Computed values

Task: estimate the HSE06 hybrid DFT result for LuV2O6 in C2/m.
Answer: unit-cell volume 214.0 Å³ and number of formula units Z 2

Task: estimate the optB88-vdW result for Ba2PtAu in Amm2.
Answer: unit-cell volume (Z = 2) 248.9 Å³

Q: What does r2SCAN meta-GGA give for Cu2Ni in I4/mmm, No. 139?
A: The unit-cell volume (6 atoms) is 66.21 Å³.

Task: estimate the GFN1-xTB (tight binding) result for Zr2SSe3 in P-3m1, No. 164 (remark: doubtful: it relaxed to a cell whose proportions differ from the given one's by over 8%).
Answer: unit-cell volume 277.5 Å³, number of formula units Z 2 and volume per atom 23.13 Å³

Q: What does PBE+D3(BJ) give for AgP2VSe6 in C2?
A: The unit-cell volume is 449.5 Å³ and the number of formula units Z is 2.

Q: What does DFT-LDA give for Sb4SeS2 in R-3m, No. 166?
A: The unit-cell volume (hexagonal axes) is 532.3 Å³, the number of formula units Z is 3 and the volume per atom is 25.35 Å³.

Task: estimate the r2SCAN meta-GGA result for AlCsS2 in C2/c, No. 15.
Answer: unit-cell volume 500.1 Å³ and number of formula units Z 4

Task: estimate the r2SCAN meta-GGA result for SnHf2SiO8 in Cmmm, No. 65.
Answer: unit-cell volume 266.8 Å³ and number of formula units Z 2